Simulation summary

Crystal	Symmetry	Case	experiment	Functional	Remark	Result
Ti5Tc4Cu	P4/mmm, #123	-	-	DFT-r2SCAN	-	formation energy per atom -0.48 eV/atom
AgCoSe2	R-3m, #166	-	-	DFT-r2SCAN	-	Ag 4d orbital occupancy per atom 9.8; normalized first moment of the occupied Ag 4d projected density of states about the VBM -4.44 eV; Co 3d orbital occupancy per atom 7.7; normalized first moment of the occupied Co 3d projected density of states about the VBM -1.98 eV; Se 4p orbital occupancy per atom 4.5; normalized first moment of the occupied Se 4p projected density of states about the VBM -3.84 eV
Rh3InPbS2	R-3m, #166	-	-	r²SCAN + spin-orbit coupling	The undoped crystal's own electrons and holes change the coefficient by 10 μV/K or more up to 10²¹ per cm³ at 300 K, up to 10²¹ at 600 K and up to 10²¹ at 900 K, and the second set's often at heavier doping and lower temperature too. Those values, of which some even have their sign reversed, hang on the overlap, and on giving electrons and holes the same relaxation time. r2SCAN can close a real gap. HSE06 gives these bands no gap	intrinsic charge-carrier density (ni, 300 K) 7.1e+20 cm^-3; intrinsic charge-carrier density (ni, 600 K) 7.9e+20 cm^-3; intrinsic charge-carrier density (ni, 900 K) 9.3e+20 cm^-3
Ba2NpSe4	Pbam, #55	-	-	r²SCAN+rVV10	-	effective mass of electrons 5.70 m_e
Zn2GeS4	I-4, #82	-	-	DFT-HSE06	-	Nv*K* (electrons, HSE06) 1; smallest principal electron effective mass (HSE06) 0.26 m_e; maximum eigenvalue of the electron effective mass tensor at the HSE06 level 0.31 m_e; min[E_CB2(k) − E_CB1(k)] for k near the CBM (HSE06) 0.82 eV; assured Nv*K* for electrons (HSE06) 0.9; assured electron density-of-states effective mass (HSE06) 0.26 m_e
MgPd2Ag	P4/mmm, #123	-	-	DFT-PBEsol	-	lowest Γ-point phonon frequency excluding acoustic modes (imaginary reported as negative) 113.5 1/cm
Na2MgGeCl6	R3, #146	-	-	DFT-r2SCAN	-	formation energy per atom -1.72 eV/atom
Rb2TeBr6	I4/m, #87	-	-	DFT-HSE06	-	theoretical minimum direct energy gap 3.044 eV
Ba2GaGeN	P21/m	interstitial H	-	r²SCAN+rVV10 with HSE06 band edges	-	donor level (+/0) above Ev 0.37 eV; donor level (+/0) below Ec 0.01 eV
CuMg5O6	C2, #5	-	-	r²SCAN+U	-	bulk elastic modulus 166 GPa
CaIn2O4	Pnma, #62	-	-	DFT-r2SCAN	-	optical permittivity ε_opt 4.17; ionic permittivity 15.2; real part of the refractive index 2.04; double refraction 0.043; sub-gap reflectivity R 0.117; electronic polarizability 10.8 Å³ per formula unit
RuPtRhAl	F-43m	on the lattice of RuPtNiAl	-	HSEsol	-	average vF 2.932 10⁵ m/s
RbK2CrCl6	P21/c, #14	-	-	r²SCAN+U+rVV10	-	E_above_hull 36 meV atom⁻¹; mass per unit volume 2.53 g/cm3
Ba2HOAt	C2/m	at 600 K	-	r²SCAN+rVV10	-	phonon frequency below which 50% of the heat is carried for a grain size of 100 nm 44 1/cm; phonon frequency below which 90% of the heat is carried for a grain size of 100 nm 342 1/cm
Ta4MoWO12	C2/m, #12	-	-	DFT-r2SCAN	-	maximum site-projected spin moment 1.959 μB
Mn3RhPt12	P4/mmm	-	-	DFT-r2SCAN	-	magnetic moment at the Rh site 0.92 μB
CuPtTe4	P2/m	-	-	r²SCAN+rVV10	-	interband contribution to ε2 at 0.5 eV 48; interband contribution to ε2 at 0.75 eV 35; interband contribution to ε2 at 1 eV 30; interband contribution to ε2 at 1.25 eV 25; interband contribution to ε2 at 1.5 eV 21; interband contribution to ε2 at 2 eV 18
CuAsSe	P-3m1, #164	-	-	DFT-r2SCAN	-	3d-projected local density of states at the Fermi level per eV per copper atom 0.15; 4s-projected local density of states at the Fermi level per eV per arsenic atom 0.056; 4p-projected local density of states at the Fermi level per eV per arsenic atom 0.30; 4p-projected local density of states at the Fermi level per eV per selenium atom 0.28
Cr4O3F9	P1	-	-	DFT-HSE06	-	theoretical band gap 1.85 eV
Fe5Si	C2/m	-	-	DFT-r2SCAN	-	magnetic polarization J 2.09 T; spin polarization of the density of states at the Fermi level -20 %
C12H10Cu3N36O2	P-1	-	-	r²SCAN+rVV10	-	molecular-field ordering temperature 27 K; paramagnetic Curie temperature θp -36 K
Ga2AlBSb4	P3m1, #156	(0001)-plane biaxial strain: -2%	-	DFT-r2SCAN	-	atomic volume 25.4 A^3/atom
Al5N2P2Sb	R3m, #160	+2.25% [11-20] uniaxial strain, lateral dimensions fixed	-	DFT-PBEsol	without LO-TO splitting	highest phonon wavenumber at q = 0 (without LO–TO splitting) 692 1/cm
NbS4	C2/c, #15	point defect Br_S, 8f position, fractional coordinates 0.01, 0.15, 0.02, synthesis conditions most favouring the defect	-	r²SCAN+rVV10 with HSE06 band edges	further charges may be stable	ΔEf(q = 0) with the Fermi energy at the VBM 1.73 eV; ΔEf(q = -1) with the Fermi energy at the VBM 1.94 eV
ZrNiSn half-Heusler	-	point defect V_Zr	-	r²SCAN with HSE06 band edges	further charges may be stable	acceptor level (0/−) above Ev 0.15 eV; acceptor level (0/−) below Ec 0.43 eV; double acceptor level (−/2−) above Ev 0.53 eV; double acceptor level (−/2−) below Ec 0.05 eV
double perovskite Sr2MgOsO6	-	-	-	DFT-r2SCAN	-	plasma frequency ωp 1.92 eV; root-mean-square Fermi velocity 2.25 ×10⁵ m/s; resistivity–mean free path product (ρλ) 31.3 ×10⁻¹⁶ Ω m²; minimum plasma frequency 1.91 eV; largest principal value of ωp 1.95 eV; resistivity–mean free path product along the best axis 31.1 ×10⁻¹⁶ Ω m²
SrPtGe3	Fmm2, #42	-	-	HSEsol	-	atomic volume 20.0 A^3/atom
La12ScSn3	P4/mmm, #123	-	-	DFT-r2SCAN	-	total magnetic moment per atom 0.00 μB/atom
MnSc2Se4	Fd-3m	-	-	r²SCAN and PBEsol+U	-	highest infrared-active longitudinal optical mode frequency 298 1/cm
MgSe/CdS0.625Se0.375 heterojunction, strained to MgSe (110)	-	-	-	HSE06 + spin-orbit coupling	-	conduction band lineup (CdS0.625Se0.375 measured from MgSe) -1.206 eV; valence band lineup (MgSe measured from CdS0.625Se0.375) -0.559 eV; theoretical Eg(MgSe) 3.523 eV; theoretical Eg(CdS0.625Se0.375) 1.758 eV
GaOCl	Pmmn	at 300 K	-	r²SCAN+rVV10	-	median phonon MFP for thermal transport 62 nm; v_median of heat-carrying phonons 3.4 km/s; median heat-carrier lifetime 19 ps
Li2O	Fm-3m, #225	-	bulk modulus = 90 GPa (anti-fluorite)	HSE06+D3	-	bulk elastic modulus 101 GPa